| crystal | symmetry | system | theory | energy barrier for 3D migration [eV] |
|---|---|---|---|---|
| InHfCu₂ | #225 | copper diffusing interstitially, path: the easiest that leads in all three directions | r2SCAN on a learned potential's paths | 0.17 |